DFT results

DFT (r2SCAN) predicts that ordered Ga0.25Sc0.5Al0.25N (Pmmm) has an effective mass of electrons of 0.28 m_0. DFT (r2SCAN) predicts that Au2InGaO6 (C2/c) (at 300 K) has a phonon thermal conductivity in the a direction inside one 100 nm grain of 3.3 W/(m·K), a κ_L along b in a single 100 nm grain of 3.5 W/(m·K) and an intragranular κ_lat along the c axis (grain size 100 nm) of 1.9 W/(m·K). r2SCAN+rVV10 predicts that Y3GaSe6 (Cmc2_1) has an n-type DOS effective mass of 1.5 m_0, an effective density of states in the conduction band at 300 K of 4.5e+19 per cm³, a CB1–CB2 separation of 0.02 eV, a hole effective mass m_h* of 0.62 m_0, a density of states effective mass of holes of 1.9 m_0 and an effective valence band density of states (300 K) of 6.7e+19 per cm³. r2SCAN+U predicts that KBe2CrF8 (R-3) has a Curie temp. of 0.71 K, a molecular-field ordering temperature of 1.4 K, a Curie–Weiss temperature of 1.4 K and a spin-wave bandwidth of 0.37 meV.